{"formula": "ZrTi2Zn3", "sg": "P4/mmm, no. 123", "xc": "DFT (PBEsol)", "unit cell volume (Z = 1) [Å³]": 94.94}
{"formula": "W2IrPt", "sg": "I4/mmm, no. 139", "xc": "vdW-DF-cx", "volume of the conventional unit cell [Å³]": 119.5, "number of formula units Z": 2}
{"formula": "CaC2O4F2", "sg": "Fdd2, no. 43", "xc": "DFT (PBE)", "volume of the unit cell [Å³]": 1072, "number of formula units Z": 8, "volume per atom [Å³]": 14.89}
{"formula": "CaSc2In3", "sg": "P4/mmm, no. 123", "xc": "PET-MAD-S 1.6 (machine-learned potential)", "cell volume (6 atoms) [Å³]": 145.2}
{"formula": "NiAs-type CrTe", "sg": "P63/mmc", "xc": "DFT (PBE)", "remark": "not the ground state", "volume of the unit cell [Å³]": 88.62, "number of formula units Z": 2}
{"formula": "Cu2InAlS4", "sg": "Fmm2, no. 42", "xc": "DFT (PBEsol)", "volume of the conventional unit cell [Å³]": 618.8, "number of atoms in the cell": 32}
{"formula": "SbB3N4", "sg": "Pmm2, no. 25", "xc": "PBE+D3(BJ)", "unit cell volume [Å³]": 104.8, "number of formula units Z": 1, "volume per atom [Å³]": 13.09}
{"formula": "SrRuPbH6", "sg": "F-43m, no. 216", "xc": "r2SCAN meta-GGA", "unit cell volume [Å³]": 429.5, "number of formula units Z": 4}
{"formula": "Nb5Sn", "sg": "Cmmm", "xc": "r2SCAN meta-GGA", "volume of the conventional unit cell (Z = 2) [Å³]": 222.3}
{"formula": "RbICl", "sg": "Cmcm, no. 63", "xc": "HSE06 hybrid DFT", "cell volume (24 atoms) [Å³]": 1159, "volume per atom [Å³]": 48.28}
{"formula": "Bi2Sb6SeSTe10", "sg": "Pm, no. 6", "xc": "revPBE+D3(BJ)", "conventional cell volume [Å³]": 596.9, "number of formula units Z": 1, "volume per atom [Å³]": 29.84}
{"formula": "TiAs", "sg": "P-6m2", "xc": "MACE-MPA-0 (machine-learned potential)", "unit cell volume [Å³]": 34.56, "number of formula units Z": 1}
{"formula": "Cs2UBr6", "sg": "Fm-3m", "xc": "r2SCAN meta-GGA", "unit cell volume (Z = 4) [Å³]": 1404}
{"formula": "La2YTaO7", "sg": "Cmmm, no. 65", "xc": "PET-OMat-S (machine-learned potential)", "cell volume V (Z = 2) [Å³]": 329.4}
{"formula": "LaCuO2", "sg": "P3m1", "xc": "SevenNet-0 (machine-learned potential)", "remark": "doubtful", "unit cell volume [Å³]": 67.97, "number of formula units Z": 1}
{"formula": "Mg2EuCu9", "sg": "P6_3/mmc, no. 194", "xc": "MACE-MPA-0 (machine-learned potential)", "cell volume V (24 atoms) [Å³]": 364.5}
{"formula": "Ag6InAl", "sg": "R-3, no. 148", "xc": "r2SCAN meta-GGA", "unit cell volume (hexagonal axes) [Å³]": 436.9, "number of formula units Z": 3}
{"formula": "SrZnInAl2", "sg": "Imm2, no. 44", "xc": "rSCAN", "cell volume V [Å³]": 224.9, "number of formula units Z": 2}
{"formula": "GeSiO4", "sg": "Cmmm, no. 65", "xc": "vdW-DF-cx", "cell volume V [Å³]": 106.1, "number of formula units Z": 2, "volume per atom [Å³]": 8.844}
{"formula": "GaAlO3", "sg": "Cc, no. 9", "xc": "DFT (PBEsol)", "conventional cell volume [Å³]": 277.1, "number of formula units Z": 4, "volume per atom [Å³]": 13.85}
{"formula": "Os2VSi", "sg": "Fm-3m", "xc": "DFT (PBE)", "volume of the conventional unit cell [Å³]": 213.1, "number of formula units Z": 4}
{"formula": "Ba2AgIn2", "sg": "C2/m, no. 12", "xc": "DFT (PBEsol)", "cell volume [Å³]": 621.3, "number of atoms in the cell": 20}
{"formula": "FrAgSnF6", "sg": "P312, no. 149", "xc": "r2SCAN+SOC", "volume of the unit cell [Å³]": 201.5, "number of atoms in the cell": 9}
{"formula": "Sr2Lu2O5", "sg": "P2_1/m, no. 11", "xc": "r2SCAN meta-GGA", "conventional cell volume (36 atoms) [Å³]": 532.4, "volume per atom [Å³]": 14.79}
{"formula": "MnV2O6", "sg": "I4/mmm, no. 139", "xc": "r2SCAN meta-GGA", "conventional cell volume [Å³]": 1007, "number of formula units Z": 4}
{"formula": "In2Ga2BN5", "sg": "I-4m2, no. 119", "xc": "MACE-MPA-0 (machine-learned potential)", "unit cell volume (Z = 2) [Å³]": 235.4}
{"formula": "HfMoN2", "sg": "P-6m2, no. 187", "xc": "SevenNet-l3i5 (machine-learned potential)", "conventional cell volume (Z = 1) [Å³]": 44.16, "volume per atom [Å³]": 11.04}
{"formula": "MnCr2O4", "sg": "Fd-3m, no. 227", "xc": "r2SCAN+U+rVV10", "volume of the unit cell [Å³]": 598.6, "number of formula units Z": 8}
{"formula": "Al2Si2O7", "sg": "C2/c", "xc": "DFT (PBEsol)", "unit-cell volume [Å³]": 466.8, "number of formula units Z": 4}
{"formula": "Nb2WMo", "sg": "Immm, no. 71", "xc": "r2SCAN meta-GGA", "volume of the conventional unit cell [Å³]": 133.5, "number of formula units Z": 2}
{"formula": "NaCu4Cd8", "sg": "I4/mmm, no. 139", "xc": "r2SCAN+rVV10", "cell volume (26 atoms) [Å³]": 468.0}
{"formula": "rutile SnO2", "sg": "P42/mnm", "xc": "PET-OMAD-S+D3(BJ) (machine-learned potential)", "volume of the conventional unit cell (Z = 2) [Å³]": 72.08}